First-principles data

N12 predicts that Zr$_2$PdZn in P4/mmm, tetragonal has a unit cell volume (4 atoms) of 72.80 Å³.
SCAN predicts that zinc blende SiGe has a volume of the conventional unit cell (8 atoms) of 170.6 Å³.
DFT (LDA) gives V2CrMo in P4/mmm a cell volume (Z = 1) of 50.87 Å³.
vdW-DF2 predicts that BeAl2O4 in Pnma has a unit-cell volume (28 atoms) of 241.6 Å³.
MACE-MPA-0 (machine-learned potential) predicts that YPt$_2$Zn$_3$ in Cmmm, orthorhombic has a cell volume V (12 atoms) of 209.1 Å³ and a volume per atom of 17.43 Å³.
vdW-DF-cx gives GaBr$_2$ in C2/m, monoclinic a unit cell volume of 381.5 Å³ and a number of atoms in the cell of 12.
DFT-PBEsol predicts that HgZnSSe in R3m, rhombohedral has a unit cell volume (hexagonal axes) of 286.5 Å³ and a number of formula units Z of 3.
r²SCAN+U gives Na$_5$Mn$_2$GaF$_{12}$ in P$\bar{1}$, triclinic a unit cell volume (20 atoms) of 248.4 Å³.
DFT-PBE gives Li$_4$CaB$_2$O$_6$ in Pnnm, orthorhombic a volume of the conventional unit cell of 265.5 Å³, a number of formula units Z of 2 and a volume per atom of 10.21 Å³.
hybrid DFT (HSE06) predicts that FrScTe$_2$ in P6$_3$/mmc, hexagonal has a unit cell volume of 294.1 Å³, a number of atoms in the cell of 8 and a volume per atom of 36.76 Å³.
DFT (r2SCAN) gives BaLaAlS$_4$ in P2$_1$/m, monoclinic a volume of the conventional unit cell of 365.2 Å³ and a number of formula units Z of 2.
BLYP gives Sc$_6$In$_2$ON in P4/mmm, tetragonal a unit-cell volume (Z = 1) of 184.5 Å³ and a volume per atom of 18.45 Å³.
DFT-PBE gives FeSi-type OsSi a volume of the conventional unit cell of 109.7 Å³ and a number of atoms in the cell of 8.
DFT (r2SCAN) gives BaSrBe$_2$Si$_2$ in P$\bar{6}$m2, hexagonal a cell volume V of 137.3 Å³, a number of formula units Z of 1 and a volume per atom of 22.89 Å³.
r²SCAN+rVV10 predicts that Ag$_2$AuCl$_4$ in P$\bar{1}$, triclinic has a conventional cell volume (Z = 2) of 328.3 Å³.
DFT-PBEsol predicts that NbTi$_2$Al$_6$ in C222, orthorhombic has a conventional cell volume (Z = 2) of 297.4 Å³ and a volume per atom of 16.52 Å³.
r²SCAN+rVV10 predicts that NbI$_2$Cl in C2/m, monoclinic has a volume of the conventional unit cell (16 atoms) of 495.5 Å³.
SevenNet-0 (machine-learned potential) gives BaNiSi2 in R3m a unit cell volume (hexagonal axes, 12 atoms) of 254.3 Å³.
DFT-PBEsol gives AlBiTe in Pnma, orthorhombic a volume of the unit cell (12 atoms) of 365.2 Å³.
DFT (r2SCAN) gives Bi$_2$AsS in R$\bar{3}$m, rhombohedral a cell volume V (hexagonal axes, 12 atoms) of 314.5 Å³.
PET-OMat-S+D3(BJ) (machine-learned potential) predicts that InGa$_2$Al$_3$As$_6$ in Cm, monoclinic has a unit-cell volume (Z = 2) of 569.3 Å³.
DFT (r2SCAN) predicts that NbMoIr6 in P-6m2 has a unit cell volume (Z = 1) of 117.3 Å³ and a volume per atom of 14.66 Å³.
hybrid DFT (HSE06) predicts that SnGe3 in Cm has a cell volume V (8 atoms) of 207.2 Å³.
DFT-PBEsol gives CaSWO$_6$ in P3, trigonal a conventional cell volume of 120.2 Å³ and a number of formula units Z of 1.